Simulation summary

Within r²SCAN, Pd2SrS4 [P2_1/m] is found to have a second-order elastic constant C11 of 80.6 GPa, a second-order elastic constant C12 of 46.5 GPa, a second-order elastic constant C13 of 47.9 GPa, a second-order elastic constant C22 of 95.9 GPa, a second-order elastic constant C23 of 36.8 GPa and a second-order elastic constant C33 of 71.6 GPa.

Within r²SCAN, PdMg2La [Cmcm] is found to have a ρλ figure of merit along the worst transport axis of 44.3 ×10⁻¹⁶ Ω m².

Mobile electrons in AgCsBr2 [Cmcm] was studied in HSE06 + spin-orbit coupling, where its absolute Seebeck coefficient S(T = 600 K) at doping level N = 1e+18 cm⁻³ equals -437 μV/K, its absolute Seebeck coefficient S(T = 600 K) at doping level N = 1e+19 cm⁻³ equals -244 μV/K and its absolute Seebeck coefficient S(T = 600 K) at doping level N = 1e+20 cm⁻³ equals -88 μV/K.

Within LDA, Bi incorporated on the Y sublattice (next to 5 P and 1 Se) in Y4P3Se [I4/mmm] (1 in every 16 substituted) (remark: doubtful: it includes the strain energy of another functional's geometry) is found to have a ΔE_sub of 4.31 eV.

Within r²SCAN, a PtCaSi(100) slab [P2_13] (top layer Si, then Ca) is found to have a vacuum work function of 3.82 eV.

Ga2SrBa2Si2 [Immm] was studied in r²SCAN, where its Drude plasma energy ħΩ_p equals 2.27 eV, its √⟨v_F²⟩ equals 4.53 ×10⁵ m/s, its product of electrical resistivity ρ and carrier mean free path λ equals 44.1 ×10⁻¹⁶ Ω m², its minimum plasma frequency equals 0.70 eV, its maximum plasma frequency equals 3.20 eV and its resistivity × MFP along the best axis equals 23.0 ×10⁻¹⁶ Ω m².

The (110) surface of SrCoF5 [C2/c] (ending in F over F and Sr, from the bulk band edges) was studied in HSE06, where its surface IP equals 9.73 eV.

a Ni6HfSi4(10-17) slab [R-3m] (nonmagnetic calculation) was studied in PBEsol, where its vacuum work function equals 4.68 eV.

Within HSE06, the (21-30) surface of Sr4OCl6 [P63mc] (ending in Cl over Cl (out of SrOCl), Cl, half a plane of Sr, Sr, 2 Cl, half a plane of Sr, SrO (out of SrOCl) and Cl, from the bulk band edges) is found to have a surface IP of 7.35 eV.

Ga4La9 [I4/m] was studied in BEEF-vdW (remark: doubtful: it includes the strain energy of another functional's geometry), where its E_form equals -0.39 eV/atom.

La2SnN [Cccm] was studied in r²SCAN+rVV10, where its B0 equals 39 GPa.

Within r²SCAN, Ni2Sc5Sb [I4/mcm] is found to have a second-order elastic constant C11 of 102 GPa, a second-order elastic constant C12 of 66.2 GPa, a second-order elastic constant C13 of 72.1 GPa, a second-order elastic constant C33 of 93.2 GPa, a second-order elastic constant C44 of 47.1 GPa and a second-order elastic constant C66 of 17.5 GPa.